* La6Ir3Sb (P21/m): DFT (r2SCAN) E_above_hull 6 meV/atom, cohesive energy of the solid 5.64 eV atom⁻¹, DOS(EF) 0.62 per eV per atom, unenhanced Sommerfeld coefficient γ 14.7 mJ/(mol K²), density 8.32 g/cm3, formation energy with SOC -0.870 eV atom⁻¹
* SrPt₂As₂ (P2₁/c), element: Sr: a learned potential, harmonic, on a structure that the potential relaxed and DFT didn't MLIP ratio of the top to the bottom of the first phonon gap (1 if gapless) 1, MLIP zero-point energy E_ZPE 24.4 meV/atom, S_vib (298 K, MLIP) 198.5 J/(mol K), average vibrational frequency of Sr from a machine-learning potential 121 1/cm, MLIP-predicted per-axis RMS thermal displacement of Sr atoms at 298 K 0.089 Å
* RbCr₅S₈ (C2/m): DFT (r2SCAN) isochoric heat capacity CV at T = 50 K 53 J/(mol K), isochoric heat capacity CV at T = 100 K 153 J/(mol K), isochoric heat capacity CV at T = 200 K 270 J/(mol K), isochoric heat capacity CV at T = 298 K 309 J/(mol K), isochoric heat capacity CV at T = 600 K 339 J/(mol K), isochoric heat capacity CV at T = 1000 K 346 J/(mol K)
* PdAsTe₄ (P2/m): r2SCAN+rVV10 E_above_hull 80 meV/atom, cohesive energy of the solid 3.02 eV atom⁻¹, DOS(EF) 0.53 per eV per atom, unenhanced Sommerfeld coefficient γ 7.44 mJ/(mol K²), density 7.12 g/cm3, formation energy with SOC -0.104 eV atom⁻¹
* Mn2Pd3Au2 (C2/m): DFT (r2SCAN) E_above_hull 54 meV/atom, cohesive energy of the solid 4.03 eV atom⁻¹, DOS(EF) 0.38 per eV per atom, unenhanced Sommerfeld coefficient γ 6.30 mJ/(mol K²), density 12.47 g/cm3, formation energy with SOC -0.378 eV atom⁻¹
* RbNaMo₂O₄ (R3̄m): harmonic phonons (r2SCAN+U, with PBEsol+U's Born charges) largest imaginary phonon frequency (r2SCAN+U, reported as negative, 0 if none) 0 1/cm, maximum phonon frequency (r2SCAN+U) 587 1/cm, centroid of the r2SCAN+U phonon DOS 302 1/cm, r2SCAN+U top-to-bottom frequency ratio of the first phonon gap (1 if gapless) 1.18, zero-point vibrational energy (ZPVE) calculated with r2SCAN+U 56.2 meV/atom, lattice vibrational entropy at 298 K from r²SCAN+U harmonic phonons 173.6 J/(mol K)
* SrAgAl (P2₁/c): DFT (r2SCAN) E_above_hull 19 meV/atom, cohesive energy of the solid 3.03 eV atom⁻¹, DOS(EF) 0.45 per eV per atom, unenhanced Sommerfeld coefficient γ 3.18 mJ/(mol K²), density 4.77 g/cm3
* Mg₂InGa₈ (P4/mmm): DFT (r2SCAN) E_above_hull 92 meV/atom, cohesive energy of the solid 2.59 eV atom⁻¹, DOS(EF) 0.33 per eV per atom, unenhanced Sommerfeld coefficient γ 8.5 mJ/(mol K²), density 5.67 g/cm3